At the r²SCAN with HSE06 band edges level, the IrO2/Si(100) metal-semiconductor junction (remark: this method failed its lab check) shows an electron barrier height of 0.58 eV and a hole barrier height of 0.53 eV.
At the r²SCAN with HSE06 band edges level, the AuGa2/InAlAs2(110) metal-semiconductor junction (remark: this method failed a lab check: a barrier's change between two contacts on one III–V crystal; this method failed a lab check: a barrier's change between two nitrides or other such compounds on Si or Ge) shows an electron barrier height of 0.66 eV and a hole barrier height of 0.70 eV.
At the r²SCAN+rVV10 with HSE06 band edges level, Cu(001) deposited on spinel-type MgGa2O4(001) shows an electron barrier height of 1.47 eV.
At the r²SCAN+rVV10 with HSE06 band edges level, Mo3Ge(100) on top of AuI(001) (remark: this method failed a lab check: a barrier's change between two metals on one substrate) shows an electron barrier height of 2.00 eV and a hole barrier height of 0.10 eV.